First-principles data

Al4N2PAs (space group Amm2) by r²SCAN -> density of electronic states g(E) within roughly 0.4 eV on either side of the Fermi level 0.099 states/eV per atom
ordered Hf4.5Ti0.5In (space group P4/mmm), neutral antisite titanium on the indium sublattice, 24-atom cell by GGA-PBEsol -> density of electronic states g(E) within roughly 0.4 eV on either side of the Fermi level 1.181 states/eV per atom